| Crystal | Symmetry | Theory | Result |
|---|---|---|---|
| TaMn3Ni12 | P4/mmm | r2SCAN meta-GGA | Ta atomic magnetic moment μ(Ta) -0.06 μB |
| lithium magnesium chromium fluoride (Li2MgCrF6) | P1 | r2SCAN+U | Cr atomic magnetic moment μ(Cr) 3.12 μB |
| Ni2PtCu intermetallic | I-4m2 | r2SCAN meta-GGA | Pt atomic magnetic moment μ(Pt) 0.28 μB |
| cobalt manganese platinum oxide (CoMnPtO6) | P-31c | r2SCAN+U | Mn atomic magnetic moment μ(Mn) 2.70 μB; Pt atomic magnetic moment μ(Pt) -0.19 μB; O atomic magnetic moment μ(O) -0.13 μB |